First-principles data

Task: estimate the r²SCAN+rVV10 result for layered monoclinic GeS$_{2}$ (absolute temperature 300 K).
Answer: lattice thermal conductivity 1.3 W/(m K), isotopically pure lattice thermal conductivity 1.3 W/(m K), lattice thermal conductivity in 100 nm grains 1.0 W/(m K), lattice thermal diffusivity 0.91 mm²/s, isochoric heat capacity 1.40 MJ/(m³ K) and heat capacity weighted anharmonic linewidth percent of frequency 1.3

Q: What does r²SCAN+U give for Al$_{2}$MnO$_{6}$Ti (R3, No. 146) (absolute temperature 300 K)?
A: The lattice thermal conductivity (a) is 10 W/(m K), the lattice thermal conductivity (b) is 10 W/(m K) and the lattice thermal conductivity (c) is 9.7 W/(m K).

Task: estimate the r²SCAN+rVV10 result for Cd2SeS (P3m1) (at 300 K).
Answer: lattice thermal conductivity (a) 6.5 W/(m K), lattice thermal conductivity (b) 6.5 W/(m K) and lattice thermal conductivity (c) 6.1 W/(m K)

Task: estimate the r²SCAN result for O$_{3}$Te (P6$_{3}$22, No. 182) (absolute temperature 300 K).
Answer: lattice thermal conductivity 46 W/(m K), isotopically pure lattice thermal conductivity 48 W/(m K), lattice thermal conductivity in 100 nm grains 21 W/(m K), lattice thermal diffusivity 17 mm²/s, isochoric heat capacity 2.70 MJ/(m³ K) and heat capacity weighted anharmonic linewidth percent of frequency 0.70